V3Co2SiO (#227) by a learned potential, quasi-harmonic to first order, at constant pressure, without any electrons' part, on a structure that the potential relaxed and DFT didn't → constant-pressure heat capacity at 300 K from a machine-learning potential 151.9 J/(mol K)
SrNi2Ge2 (I4/mmm) by PBEsol+DMFT → γ 8.575 mJ/(mol K²)
Cr-Rh-Ir compound CrRh6Ir (#123) by r2SCAN meta-GGA → hull distance 24 meV per atom, cohesion energy 5.48 eV atom⁻¹, density of states at the Fermi level 0.95 per eV per atom, Sommerfeld constant without mass enhancement 18.00 mJ/(mol K²), density 13.03 g/cc, SOC-corrected formation energy -0.075 eV atom⁻¹
Ca-Mg-Ag compound Ca3Mg4Ag4 (#71) by r2SCAN meta-GGA → hull distance 29 meV per atom, cohesion energy 2.46 eV atom⁻¹, density of states at the Fermi level 0.49 per eV per atom, Sommerfeld constant without mass enhancement 12.8 mJ/(mol K²), density 4.05 g/cc
NaMn3Br8 (C2/m) by r2SCAN+U+rVV10 → hull distance 41 meV per atom, density of states at the Fermi level 0.48 per eV per atom, Sommerfeld constant without mass enhancement 13.7 mJ/(mol K²), density 4.24 g/cc
Mg2AsN3 (#36) by r2SCAN meta-GGA → α_V/3 (300 K) 4.394 10⁻⁶/K, Grüneisen coefficient at a temperature of 300 K 0.792, isobaric heat capacity at 300 K 102.96 J/(mol K), entropy (298.15 K) 83.76 J/(mol K)
MgPd9Bi2 (P4/mmm) by r2SCAN meta-GGA → hull distance 0.0 meV per atom, cohesion energy 3.93 eV atom⁻¹, density of states at the Fermi level 0.23 per eV per atom, Sommerfeld constant without mass enhancement 6.4 mJ/(mol K²), density 11.73 g/cc, SOC-corrected formation energy -0.295 eV atom⁻¹
β-chromium oxyhydroxide (CrO(OH)) (#31) by r2SCAN+U → vibrational entropy S_vib at T = 50 K 0.8 J/(mol K), vibrational entropy S_vib at T = 100 K 5.2 J/(mol K), vibrational entropy S_vib at T = 200 K 22.4 J/(mol K), vibrational entropy S_vib at T = 298 K 41.2 J/(mol K), vibrational entropy S_vib at T = 600 K 88.0 J/(mol K), vibrational entropy S_vib at T = 1000 K 130.4 J/(mol K)
Ti10Sn6Sb (titanium tin antimonide) (#162) by r2SCAN meta-GGA → hull distance 0.0 meV per atom, cohesion energy 4.49 eV atom⁻¹, density of states at the Fermi level 0.56 per eV per atom, Sommerfeld constant without mass enhancement 22.4 mJ/(mol K²), density 6.72 g/cc, SOC-corrected formation energy -0.439 eV atom⁻¹
Ta7Cr (I4/mmm) by PBEsol+DMFT → γ 25.208 mJ/(mol K²)
Ge-Te-As-Sb glass (31 at.% Te, 20 at.% As and 8 at.% Sb, balance Ge) by r2SCAN+rVV10 (remark: a learned potential made the glass) → S_vib(300 K) 5.08 k_B per atom, zero point energy E_ZP 24.2 meV per atom
Hf2VSe4Te2 (P3m1), on the lattice of Mo2VSe4Te2 by PBEsol+DMFT → γ 33.129 mJ/(mol K²)
CrMnCoGe (chromium manganese cobalt germanide) (#216) by r2SCAN meta-GGA → hull distance 146 meV per atom, cohesion energy 3.87 eV atom⁻¹, density of states at the Fermi level 0.37 per eV per atom, Sommerfeld constant without mass enhancement 3.48 mJ/(mol K²), density 8.09 g/cc
Mg-Hf-Al compound Mg14HfAl (#38) by r2SCAN meta-GGA → hull distance 85 meV per atom, cohesion energy 2.09 eV atom⁻¹, density of states at the Fermi level 0.45 per eV per atom, Sommerfeld constant without mass enhancement 16.8 mJ/(mol K²), density 2.60 g/cc, SOC-corrected formation energy 0.025 eV atom⁻¹
Sr-Au-Sn compound Sr3Au2Sn4 (#12) by r2SCAN meta-GGA → hull distance 45 meV per atom, cohesion energy 3.51 eV atom⁻¹, density of states at the Fermi level 0.40 per eV per atom, Sommerfeld constant without mass enhancement 8.37 mJ/(mol K²), density 7.25 g/cc, SOC-corrected formation energy -0.706 eV atom⁻¹
Zr2VIr3 (P63/mmc) by r2SCAN meta-GGA → hull distance 0.0 meV per atom, cohesion energy 7.10 eV atom⁻¹, density of states at the Fermi level 0.96 per eV per atom, Sommerfeld constant without mass enhancement 13.56 mJ/(mol K²), density 13.55 g/cc, SOC-corrected formation energy -0.875 eV atom⁻¹
Y-Mg-Rh-Ga compound YMgRh4Ga2 (#123) by r2SCAN meta-GGA → hull distance 34 meV per atom, cohesion energy 4.94 eV atom⁻¹, density of states at the Fermi level 0.26 per eV per atom, Sommerfeld constant without mass enhancement 4.88 mJ/(mol K²), density 9.09 g/cc
SrRuSi3 (strontium ruthenium silicide) (#107) by PBEsol+DMFT → γ 5.125 mJ/(mol K²)
CuNiP (copper nickel phosphide) (#129) by PBEsol+DMFT → γ 4.851 mJ/(mol K²)
Pd-Au-Ga compound PdAu6Ga (#139) by PBEsol+DMFT → γ 5.352 mJ/(mol K²)
Cd2As3I (#15) by r2SCAN+rVV10 → vibrational entropy S_vib at T = 50 K 48.6 J/(mol K), vibrational entropy S_vib at T = 100 K 110.4 J/(mol K), vibrational entropy S_vib at T = 200 K 196.8 J/(mol K), vibrational entropy S_vib at T = 298 K 252.6 J/(mol K), vibrational entropy S_vib at T = 600 K 355.2 J/(mol K), vibrational entropy S_vib at T = 1000 K 430.8 J/(mol K)
NaCuSe (sodium copper selenide) (#129) by r2SCAN meta-GGA → constant-volume heat capacity at 50 K 31.5 J/(mol K), constant-volume heat capacity at 100 K 56.4 J/(mol K), constant-volume heat capacity at 200 K 69.3 J/(mol K), constant-volume heat capacity at 298 K 72.3 J/(mol K), constant-volume heat capacity at 600 K 74.1 J/(mol K), constant-volume heat capacity at 1000 K 74.7 J/(mol K)
YRhB4 (Pbam) by r2SCAN meta-GGA → hull distance 7 meV per atom, cohesion energy 6.39 eV atom⁻¹, density of states at the Fermi level 0.22 per eV per atom, Sommerfeld constant without mass enhancement 3.06 mJ/(mol K²), density 6.38 g/cc
BiScTaO6 (P42nm) by r2SCAN meta-GGA → hull distance 89 meV per atom, cohesion energy 6.08 eV atom⁻¹, density of states at the Fermi level 0.19 per eV per atom, Sommerfeld constant without mass enhancement 4.05 mJ/(mol K²), density 7.58 g/cc, SOC-corrected formation energy -2.544 eV atom⁻¹
Y-Pd-Cd compound Y2PdCd (#123) by PBEsol+DMFT → γ 5.648 mJ/(mol K²)
Li10Lu10O19 (lithium lutetium oxide) (#5) by r2SCAN, harmonic, at constant volume → C_V(298 K) from r2SCAN harmonic phonons 800 J/(mol K)
Sr2AuIn2 (Amm2) by r2SCAN meta-GGA → hull distance 78 meV per atom, cohesion energy 2.99 eV atom⁻¹, density of states at the Fermi level 0.45 per eV per atom, Sommerfeld constant without mass enhancement 5.30 mJ/(mol K²), density 6.71 g/cc, SOC-corrected formation energy -0.629 eV atom⁻¹
CaAgP (calcium silver phosphide) (#62) by r2SCAN meta-GGA → constant-volume heat capacity at 50 K 23.1 J/(mol K), constant-volume heat capacity at 100 K 47.4 J/(mol K), constant-volume heat capacity at 200 K 65.4 J/(mol K), constant-volume heat capacity at 298 K 70.2 J/(mol K), constant-volume heat capacity at 600 K 73.8 J/(mol K), constant-volume heat capacity at 1000 K 74.4 J/(mol K)
Cr-Co-Ni compound CrCoNi6 (#38) by r2SCAN meta-GGA → hull distance 51 meV per atom, cohesion energy 4.47 eV atom⁻¹, density of states at the Fermi level 1.00 per eV per atom, Sommerfeld constant without mass enhancement 18.88 mJ/(mol K²), density 8.91 g/cc
Ag9In4 with Au on 7 of 36 Ag sites and Sn on 6 of 16 In sites by r2SCAN meta-GGA → volume change on formation from the elements -5.02 %, enthalpy of formation -0.0619 eV/atom, reaction energy for formation from competing phases 0.050 eV/atom
Ca-Sc-Bi compound Ca2Sc3Bi4 (#14) by r2SCAN+rVV10 → hull distance 0.0 meV per atom, cohesion energy 3.95 eV atom⁻¹, density of states at the Fermi level 0.41 per eV per atom, Sommerfeld constant without mass enhancement 8.64 mJ/(mol K²), density 7.07 g/cc, SOC-corrected formation energy -0.894 eV atom⁻¹
Ba-Pt-Zn-Sn compound Ba2Pt4Zn3Sn (#115) by r2SCAN meta-GGA → hull distance 75 meV per atom, cohesion energy 4.16 eV atom⁻¹, density of states at the Fermi level 0.43 per eV per atom, Sommerfeld constant without mass enhancement 10.1 mJ/(mol K²), density 10.56 g/cc, SOC-corrected formation energy -0.684 eV atom⁻¹